r²SCAN+rVV10 predicts that the 121Sb Mössbauer spectrum of FrSb (francium antimonide) in No. 19 has a mean IS (vs. InSb) of -0.59 mm/s.